Simulation summary

With r2SCAN shifted to the HSE06 gap, we obtain for NbAlSr₂O₆ (space group Fm3̄m, no. 225) a photon energy at which the direct absorption coefficient reaches 10 μm⁻¹ of 5.21 eV, a direct-transition absorption coefficient α(589 nm) of 0.00 per μm and a theoretical maximum power conversion efficiency of a 0.5 μm thick solar cell from direct absorption of 0.0 %. Calculations on YB₃H₁₂ (space group Fm3̄c, no. 226) with r2SCAN shifted to the HSE06 gap yield a photon energy at which the direct absorption coefficient reaches 10 μm⁻¹ of 6.06 eV, a direct-transition absorption coefficient α(589 nm) of 0.00 per μm and a theoretical maximum power conversion efficiency of a 0.5 μm thick solar cell from direct absorption of 0.0 %. Calculations on Ni2SiO4 (space group Fd-3m) with r2SCAN+U shifted to the HSE06 gap yield a photon energy at which the direct absorption coefficient reaches 10 μm⁻¹ of 5.56 eV, a direct-transition absorption coefficient α(589 nm) of 0.00 per μm and a theoretical maximum power conversion efficiency of a 0.5 μm thick solar cell from direct absorption of 0.0 %. With r2SCAN+U+rVV10 shifted to the HSE06 gap, we obtain for Cs4CaMn3Cl12 (space group Im-3m) a photon energy at which the direct absorption coefficient reaches 10 μm⁻¹ of 5.93 eV, a direct-transition absorption coefficient α(589 nm) of 0.00 per μm and a theoretical maximum power conversion efficiency of a 0.5 μm thick solar cell from direct absorption of 0.0 %. Calculations on Cd₃CaF₈ (space group Pm3̄m, no. 221) with r2SCAN shifted to the HSE06 gap yield a photon energy at which the direct absorption coefficient reaches 10 μm⁻¹ of 6.94 eV, a direct-transition absorption coefficient α(589 nm) of 0.00 per μm and a theoretical maximum power conversion efficiency of a 0.5 μm thick solar cell from direct absorption of 0.0 %. Calculations on PuS₂Cl₂ (space group C2/m, no. 12) with r2SCAN+rVV10 shifted to the HSE06 gap yield a photon energy at which the direct absorption coefficient reaches 10 μm⁻¹ of 1.75 eV and a theoretical maximum power conversion efficiency of a 0.5 μm thick solar cell from direct absorption of 29.2 %.